Calculated properties

KRh2As2 (I4/mmm); DFT (r2SCAN); volume of the conventional unit cell 214.5 Å³; number of formula units Z 2; volume per atom 21.45 Å³